DFT results

BaGeTeO6 (0001) (space group P-6c2, no. 188), terminated by a half-occupied layer of Ba over 3 O, from the bulk band edges by HSE06 -> surface IP 5.0 eV
NiMn4O5 (001) (space group I4/m, no. 87) by r2SCAN+U -> surface IP 4.3 eV
ZrSe2Cl2, nanosheet by v2-sregTM -> IP 6.0 eV
Mn3ReO6 (010) (space group P2_1/c, no. 14), slab thickness = 5.2 Å by HSE06 (remark: not the ground state) -> surface IP 5.5 eV
BaMg2S3 (010) (space group Immm, no. 71), slab thickness = 7.7 Å by PBEsol -> surface IP 4.4 eV
Zn3V2O8 (space group Cmce), (130) surface, ending in O (out of ZnO2) over O (out of VO), Zn, half a plane of O, V (out of VO), O, ZnO (out of ZnO2) and O, from the bulk band edges by HSE06 -> surface IP 9.1 eV
Ba3Sc4O9 (space group R-3m), (0001) surface, ending in Sc over 3 O, from the bulk band edges by HSE06 -> surface IP 2.8 eV
Tl2Hg3S4 (20-1) (space group C2/c, no. 15), terminated by S over Hg and Tl, from the bulk band edges by r2SCAN+rVV10 -> surface IP 5.7 eV
Al2SbBi, thin film exposing the (110) face, roughly 9 Å in thickness, outermost Bi sites occupied by As by HSE06 -> IP 5.2 eV
Nd3CuSnS7 (10-10) (space group P6_3, no. 173), terminated by S over S and Nd, from the bulk band edges by HSE06 (remark: 4f levels left out) -> surface IP 6.1 eV
AgZn2AlTe4 (110) (space group I-42m, no. 121), terminated by AgAlTe2 over Te, from the bulk band edges by HSE06 -> surface IP 5.6 eV
Zr2Ni2InSb (101) (space group I-42d, no. 122), terminated by ZrSb over Ni, from the bulk band edges by HSE06 -> surface IP 4.3 eV
monoclinic CaC2-III (111) by r²SCAN -> surface IP 5.4 eV
Sm2O2Se (space group P-3m1), (0001) surface, ending in O over Sm, from the bulk band edges by HSE06 (remark: 4f levels left out) -> surface IP 5.0 eV
SbAsS3 (001) (space group Pnma, no. 62), terminated by S over AsS, from the bulk band edges by HSE06 -> surface IP 5.8 eV
xenotime-type EuAsO4 (100), terminated by O over EuAsO2, from the bulk band edges by r²SCAN -> surface IP 7.7 eV
Sr(AsF6)F (010) (space group P-1, no. 2), terminated by F over F, from the bulk band edges by HSE06 -> surface IP 10.7 eV
Ba2GeNAs (space group P21/m), (010) surface, 8.4 Å film by HSE06 -> surface IP 3.1 eV
RuAl2 (001) (space group Fddd, no. 70), terminated by RuAl2 over RuAl2, from the bulk band edges by r²SCAN -> surface IP 4.1 eV
Cs2NaGaP2 (010) (space group Ibam, no. 72) by r2SCAN+rVV10 -> surface IP 1.6 eV
Sc2GeO5 (space group C2/c), (001) surface, ending in GeO over Sc, from the bulk band edges by r²SCAN -> surface IP 6.5 eV
vacancy-ordered double perovskite Cs2TeBr6 (111), terminated by CsBr3 over Te, from the bulk band edges by HSE06 -> surface IP 6.3 eV
Ag2B2SeS3 (20-1) (space group C2, no. 5), terminated by a half-occupied layer of Se over B, from the bulk band edges by r²SCAN -> surface IP 5.8 eV
CaIrO3-type MgGeO3 (001), terminated by O over Ge, from the bulk band edges by HSE06 -> surface IP 9.2 eV